When TiSiC2 [P63mc] is calculated with PET-MAD-S 1.6 (machine-learned potential), the unit cell volume (8 atoms) is 93.94 Å³.
When Sn2Sb2SeTe4 [Cm, monoclinic] is calculated with GGA-PBEsol, the unit cell volume is 562.8 Å³ and the number of atoms in the cell is 18.
We ran r²SCAN on mercury scandium telluride (HgScTe) [P4/nmm, tetragonal] and found that its unit cell volume is 148.6 Å³ and its number of formula units Z is 2.
When the Nb-Ir-Ga compound NbIr3Ga2 [C2/m, monoclinic] is calculated with GGA-PBEsol, the unit cell volume (Z = 8) is 710.4 Å³.
We ran r2SCAN+U+rVV10 on cobalt indium fluoride (CoInF7) [Cm, monoclinic] and found that its unit cell volume is 1915 Å³, its number of atoms in the cell is 144 and its volume per atom is 13.30 Å³.
We ran OFR2 on cadmium boride (Cd2B) [P-3m1, trigonal] and found that its unit cell volume (Z = 2) is 96.58 Å³ and its volume per atom is 16.10 Å³.
When BP [P-6m2] is calculated with GFN1-xTB (tight binding), the unit cell volume is 63.60 Å³, the number of formula units Z is 2 and the volume per atom is 15.90 Å³.
When Al2Te2Se [Cc, monoclinic] is calculated with r2SCAN+rVV10, the unit cell volume (Z = 4) is 598.4 Å³.
When the Sr-Pt-Zn compound Sr4Pt3Zn [Pmm2, orthorhombic] is calculated with r²SCAN, the unit cell volume is 220.1 Å³, the number of formula units Z is 1 and the volume per atom is 27.51 Å³.
We ran r²SCAN on the In-Bi compound InBi [R-3m, rhombohedral] and found that its unit cell volume (hexagonal axes) is 177.1 Å³ and its number of formula units Z is 3.
We ran PET-OMat-S (machine-learned potential) on Na2CuP [Cmcm] and found that its unit cell volume is 317.0 Å³ and its number of formula units Z is 4.
When Sc3BSn [Pm-3m, cubic] is calculated with r²SCAN, the unit cell volume is 100.7 Å³ and the number of atoms in the cell is 5.
When InGaB2N4 [I-4] is calculated with GGA-PBEsol, the unit cell volume (16 atoms) is 142.7 Å³ and the volume per atom is 8.919 Å³.
When Lu2CS [P63/mmc, hexagonal] is calculated with PET-MAD-S 1.6 (machine-learned potential), the unit cell volume (8 atoms) is 138.9 Å³ and the volume per atom is 17.37 Å³.
We ran LAK on delafossite AgInO2 [R-3m, rhombohedral] and found that its unit cell volume (hexagonal axes, 12 atoms) is 185.0 Å³ and its volume per atom is 15.42 Å³.
When the Zr-V-Fe compound Zr2V3Fe [R-3m, rhombohedral] is calculated with GGA-PBEsol, the unit cell volume (hexagonal axes) is 275.8 Å³ and the number of atoms in the cell is 18.
When Al [Fm-3m, cubic] is calculated with GGA-PBE, the unit cell volume (4 atoms) is 65.57 Å³.
When Cu4PAs [P4mm, tetragonal] is calculated with GGA-PBEsol, the unit cell volume is 78.79 Å³ and the number of atoms in the cell is 6.
We ran r2SCAN+U on potassium sodium neptunium oxide (K4NaNp3O8) [R-3m, rhombohedral] and found that its unit cell volume (hexagonal axes) is 808.3 Å³ and its number of atoms in the cell is 48.
We ran GGA-PBEsol on the V-W compound V3W [Fm-3m, cubic] and found that its unit cell volume is 217.9 Å³, its number of formula units Z is 4 and its volume per atom is 13.62 Å³.
We ran PET-MAD-S 1.6 (machine-learned potential) on cesium mercury telluride (Cs2HgTe2) [Pbam, orthorhombic] and found that its unit cell volume is 491.3 Å³ and its number of formula units Z is 2.
We ran r²SCAN on NaAsF6 [Cm, monoclinic] and found that its unit cell volume (Z = 2) is 250.4 Å³.
When BaYO6I [P312, trigonal] is calculated with r²SCAN, the unit cell volume is 151.3 Å³ and the number of formula units Z is 1.
When LaTaO4 [P-4m2] is calculated with RPBE, the unit cell volume is 78.89 Å³ and the number of formula units Z is 1.
When Ga3PAs2 [Cm] is calculated with revPBE, the unit cell volume is 563.7 Å³ and the number of formula units Z is 4.
We ran r²SCAN on the Mn-Ga-Al compound Mn3Ga2Al [Cmmm, orthorhombic] and found that its unit cell volume is 161.5 Å³, its number of formula units Z is 2 and its volume per atom is 13.45 Å³.
We ran rev-vdW-DF2 on Ge2SSe [Pmn21] and found that its unit cell volume is 177.5 Å³ and its number of formula units Z is 2.
We ran HSE on β-Ga2O3 [C2/m, monoclinic] and found that its unit cell volume (Z = 4) is 210.6 Å³.
When Sr4HfN4 [P-1] is calculated with r²SCAN, the unit cell volume is 351.2 Å³ and the number of atoms in the cell is 18.
We ran rVV10 on GeSbSe3 [R-3, rhombohedral] and found that its unit cell volume (hexagonal axes) is 830.0 Å³, its number of formula units Z is 6 and its volume per atom is 27.67 Å³.
We ran r2SCAN+rVV10 on CdI2-type FeBr2 [P-3m1, trigonal] and found that its unit cell volume (Z = 1) is 74.79 Å³.
We ran TM on the Ti-Cu-Ag compound Ti2CuAg3 [P-6m2, hexagonal] and found that its unit cell volume (6 atoms) is 94.55 Å³.